Q: What does r2SCAN+rVV10 give for monoclinic C₉H₄FeN₂O₄ in P2₁/c, #14?
A: The m_e* along b is 5.2 m_e and the electron effective mass m_e* at 15° from a is 46 m_e.

Task: estimate the r2SCAN+rVV10 result for rhombohedral BiInS₂ in R3m, #160.
Answer: in-plane electron effective mass m*_ab 0.40 m_e and effective mass of electrons along the crystallographic c axis 0.33 m_e

Task: estimate the r2SCAN result for 54R-ZnS in R3m.
Answer: in-plane electron effective mass m*_ab 0.21 m_e and effective mass of electrons along the crystallographic c axis 0.22 m_e
As measured, ZnS (wurtzite, P63mc) has an electron mass of 0.28 m_e (in the basal plane) and an electron mass of 0.28 m_e (along c).

Q: What does r2SCAN give for rhombohedral Gd₆PoO₁₂ in R3̄, #148?
A: The in-plane electron effective mass m*_ab is 1.1 m_e and the effective mass of electrons along the crystallographic c axis is 1.9 m_e.

Task: estimate the r2SCAN result for hexagonal calcium hexaaluminate (CaAl₁₂O₁₉) in P6₃mc, #186.
Answer: in-plane electron effective mass m*_ab 0.42 m_e and effective mass of electrons along the crystallographic c axis 0.54 m_e

Q: What does r2SCAN+U give for tetragonal AlTaVO₆ in P4₂nm, #102?
A: The in-plane electron effective mass m*_ab is 8.7 m_e.

Q: What does r2SCAN give for orthorhombic bismuth trifluoride (BiF₃) in Pnma, #62?
A: The effective mass of electrons along the crystallographic c axis is 1.5 m_e, the m_e* along a is 1.7 m_e and the m_e* along b is 2.5 m_e.

Q: What does r2SCAN+rVV10 give for Cs4AuI2Br in P2/m?
A: The effective mass m_n* for electrons 3° away from [101] is 0.56 m_e, the m_e* along b is 0.58 m_e and the effective mass m_n* for electrons 3° away from [101̄] is 5.2 m_e.

Q: What does r2SCAN+rVV10 give for monoclinic C₆H₃N₃O₂S in P2₁/c, #14?
A: The m_e* along a is 5.0 m_e, the m_e* along b is 7.4 m_e and the effective mass of electrons along the ab-plane normal is 17 m_e.

Task: estimate the r2SCAN+rVV10 result for monoclinic C₆H₈K₂O₈ in P2₁/c, #14.
Answer: m_e* along b 20 m_e, effective mass m_n* for electrons 18° away from [101̄] 34 m_e and effective mass m_n* for electrons 31° away from [101] 38 m_e

Task: estimate the r2SCAN result for tetragonal CaB₂C₂ in I4/mcm, #140.
Answer: in-plane electron effective mass m*_ab 0.59 m_e and effective mass of electrons along the crystallographic c axis 0.61 m_e

Task: estimate the r2SCAN+rVV10 result for monoclinic silver gallium telluride (AgGaTe₂) in P2₁/c, #14.
Answer: electron effective mass m_e* at 5° from a 0.091 m_e, m_e* at 5° from the ab-plane normal 0.11 m_e and m_e* along b 0.14 m_e